Calculated properties

- 1T-lithium titanium disulfide (space group P-3m1, #164), (10-10)-oriented surface, top layer S, then LiTi: DFT-r2SCAN moment within spheres of topmost atoms (Ti) 0.23 μB
- orthorhombic Ca<sub>2</sub>Ru<sub>2</sub>O<sub>7</sub> (space group Ima2, #46), (010)-oriented surface, top layer a half layer of O, then a half layer of Ca<sub>2</sub>Ru<sub>2</sub>, a half layer of O and O: DFT-r2SCAN moment within spheres of topmost atoms (Ru) 0.77 μB
- MnAsS4 (space group C2/m), (100) surface, ending in 2 S over MnAs: r2SCAN+rVV10 moment within spheres of topmost atoms (Mn) 2.69 μB
- monoclinic Na<sub>2</sub>Mn(NH<sub>2</sub>)<sub>4</sub> (space group P2<sub>1</sub>/c, #14), (010)-oriented surface, top layer a half layer of H, then H, H, N, H, N, Na, H, Mn, N, NaH, H, N, H, H, N, H, NaH, N, Mn, H, Na, N, H, N, H, H, 2 H and H: DFT-r2SCAN moment within spheres of topmost atoms (Mn) 4.01 μB
- C10H18Cu2N4O10 (space group P-1), (100) surface, ending in H (out of CuH2C) over H (out of HO2), N (out of NH), H (out of NH), 2 O (out of HO2), CuHC (out of CuH2C) and H: r2SCAN+rVV10 moment within spheres of topmost atoms (Cu) 0.64 μB
- monoclinic rubidium copper trichloride (RbCuCl<sub>3</sub>) (space group C2/c, #15), (100)-oriented surface, top layer RbCl, then Cl: DFT-r2SCAN moment within spheres of topmost atoms (Cu) 0.58 μB
- monoclinic Sr<sub>2</sub>Cu(PO<sub>4</sub>)<sub>2</sub> (space group C2/m, #12), (310)-oriented surface, top layer 2 O, then O: DFT-r2SCAN moment within spheres of topmost atoms (Cu) 0.61 μB
- Ca2IrO4 (space group Cmmm), (201) surface, ending in O over Ca2IrO2: DFT-r2SCAN moment within spheres of topmost atoms (Ir) 0.50 μB
- monoclinic SrFe(AsO<sub>4</sub>)<sub>2</sub> (space group C2/m, #12), (100)-oriented surface, top layer O, then O and As: r2SCAN+U moment within spheres of topmost atoms (Fe) 3.85 μB
- monoclinic Gd<sub>2</sub>ZnO<sub>4</sub> (space group C2/m, #12), (100)-oriented surface, top layer O, then O and Gd: DFT-r2SCAN moment within spheres of topmost atoms (Gd) 6.83 μB
- monoclinic Cu<sub>2</sub>Ti<sub>3</sub>O<sub>8</sub> (space group C2/m, #12), (111)-oriented surface, top layer O, then CuTiO<sub>2</sub>: DFT-r2SCAN moment within spheres of topmost atoms (Cu) 0.64 μB
- BaLa4Cu4FeO13 (space group P4/m), (100) surface, ending in half a plane of Ba over CuO: DFT-r2SCAN moment within spheres of topmost atoms (Fe) 3.51 μB
- Ca2MnWO6 (space group P21/c), (10-1) surface, O termination above O, O and Ca: r2SCAN+U moment within spheres of topmost atoms (Mn) 3.92 μB
- A15 V3Au (space group Pm-3n), (110) surface, ending in half a plane of Au over V: DFT-r2SCAN moment within spheres of topmost atoms (V) 2.09 μB
- orthorhombic MgNi<sub>2</sub>O<sub>3</sub> (space group Immm, #71), (010)-oriented surface, top layer MgNi<sub>2</sub>O<sub>3</sub>, then MgNi<sub>2</sub>O<sub>3</sub>: r2SCAN+U moment within spheres of topmost atoms (Ni) 1.66 μB
- orthorhombic Gd<sub>2</sub>TiO<sub>5</sub>, (101)-oriented surface, top layer O, then Ti: DFT-r2SCAN moment within spheres of topmost atoms (Gd) 6.80 μB
- Sc5Te4 (space group I4/m), (110) surface, ending in Te over Sc: r2SCAN+rVV10 moment within spheres of topmost atoms (Sc) 0.54 μB
- monoclinic ordered Sc<sub>2</sub>Te<sub>0.5</sub>Se<sub>0.5</sub> (space group P2<sub>1</sub>/m, #11), (10-1)-oriented surface, top layer Te, then Sc: DFT-r2SCAN moment within spheres of topmost atoms (Sc) 0.33 μB
- Ni2SiO4 (space group Pnma), (110) surface, ending in half a plane of Ni over 2 O, SiO, O, Ni, half a plane of Ni and Ni: r2SCAN+U moment within spheres of topmost atoms (Ni) 1.52 μB
- Ba2MnO3 (space group C2/c), (001) surface, ending in O over Ba: r2SCAN+U moment within spheres of topmost atoms (Mn) 3.84 μB
- Ce3CuGeS7 (space group P63), (10-10) surface, ending in S over S and Ce: DFT-r2SCAN moment within spheres of topmost atoms (Ce) 1.01 μB
- U2N2Se (space group P-3m1), (01-11) surface, ending in N over U: DFT-r2SCAN moment within spheres of topmost atoms (U) 1.53 μB
- monoclinic Eu<sub>3</sub>Al<sub>2</sub>As<sub>4</sub> (space group C2/c, #15), (10-1)-oriented surface, top layer Al, then EuAs: r2SCAN+rVV10 moment within spheres of topmost atoms (Eu) 6.87 μB
- rhombohedral In<sub>3</sub>CrF<sub>6</sub> (space group R-3, #148), (01-12)-oriented surface, top layer In, then F: r2SCAN+U moment within spheres of topmost atoms (Cr) 2.39 μB
- monoclinic Y<sub>2</sub>FeCrO<sub>6</sub> (space group P2<sub>1</sub>/c, #14), (10-1)-oriented surface, top layer O, then 2 O and Y: r2SCAN+U moment within spheres of topmost atoms (Cr) 2.25 μB, moment within spheres of topmost atoms (Fe) 3.78 μB
- orthorhombic PuPd (space group Pnma, #62), (001)-oriented surface, top layer PuPd, then PuPd: DFT-r2SCAN moment within spheres of topmost atoms (Pu) 5.14 μB
- rhombohedral ZnCoF<sub>6</sub> (space group R-3, #148), (01-12)-oriented surface, top layer F, then 2 F: r2SCAN+U moment within spheres of topmost atoms (Co) 0.83 μB
- tetragonal Fe<sub>2</sub>Pd<sub>3</sub>Au (space group P4/mmm, #123), (100)-oriented surface, top layer a half layer of Pd, then Fe<sub>2</sub>Au: DFT-r2SCAN moment within spheres of topmost atoms (Pd) 0.30 μB, moment within spheres of topmost atoms (Fe) 3.35 μB
- orthorhombic Tl<sub>2</sub>MnF<sub>5</sub>·H<sub>2</sub>O (space group Cmcm, #63), (010)-oriented surface, top layer O, then 2 H, 2 F, 2 Tl and Mn<sub>2</sub>F<sub>6</sub>: r2SCAN+U+rVV10 moment within spheres of topmost atoms (Mn) 3.24 μB
- trigonal BaPtTaO<sub>6</sub> (space group P312, #149), (11-22)-oriented surface, top layer O, then 2 O: DFT-r2SCAN moment within spheres of topmost atoms (Pt) 0.81 μB
- orthorhombic FeCoB (space group Fmmm, #69), (111)-oriented surface, top layer Fe, then B: DFT-r2SCAN moment within spheres of topmost atoms (Fe) 2.87 μB, moment within spheres of topmost atoms (Co) 1.66 μB
- orthorhombic MnFeO(BO<sub>3</sub>) (space group Pnma, #62), (110)-oriented surface, top layer a half layer of O, then O: r2SCAN+U moment within spheres of topmost atoms (O) 0.19 μB, moment within spheres of topmost atoms (Mn) 3.99 μB, moment within spheres of topmost atoms (Fe) 3.31 μB